HSE06 gives BaSrTaSbO6 [R3] a calculated minimum direct energy gap of 4.11 eV.

r²SCAN predicts that Cs2Np2F11 [Cm] has a density of 5.50 g cm⁻³, an energy above the lowest-energy combination of other phases of 81 meV per atom and a cohesion energy of 4.89 eV per atom.